Compound	Symmetry	Method	Remark	Total spin moment per formula unit [μB]
ThCr2Si2-type LaCo₂P₂	I4/mmm	PBE	other calculations of this phase find no net moment	0.81
NaHf₃SnB₅	P3̄m1	r2SCAN	-	0.00
In₂Sb₄Se₉	P3̄c1	HSE06+D3	-	0.00
NbRu₂Fe	P4/mmm	PBEsol+SOC	other calculations of this phase find no net moment	4.09